vdW-DF-cx+U+SOC gives SbTiO3 (R3m) (remark: another spin order may be lower) a total magnetic moment of 1.00 μB per formula unit.
DFT (r2SCAN) gives La3Zn4In2 (C2/m) a magnetic moment of 1.20 μB/formula unit.
DFT (r2SCAN) predicts that MnCoPd3Ni3 (P-4m2) (remark: another spin order may be lower) has a total spin moment per formula unit of 9.09 μB.
WC gives PtNi3 (Pmmm) a magnetic moment of 2.32 μB per formula unit.
DFT (r2SCAN) gives HfTiNi6 (P4/mmm) a net moment per formula unit of 0.00 μB.
DFT (r2SCAN) gives SrNiH3 (Cmcm) a net magnetic moment of 0.00 μB per formula unit.
DFT (PBE) gives V3CP (Cmcm) a total spin moment per formula unit of 0.00 μB.
DFT (r2SCAN) gives ScPaVO6 (C2) a net moment of 1.00 μB/formula unit.
hybrid DFT (HSE06) gives Li2TiSnO5 (P4/nmm) a total spin moment of 0.00 μB per formula unit.
DFT (r2SCAN) predicts that VRhPt2 (P4/mmm) has a magnetic moment of 0.67 μB/formula unit.
vdW-DF-cx predicts that CrMnF6 (R-3) (remark: other calculations of this phase find no net moment) has a total magnetic moment of 1.00 μB per formula unit.
DFT (r2SCAN) predicts that CrFe6Ge (Pm-3) has a magnetic moment of 12.78 μB/formula unit.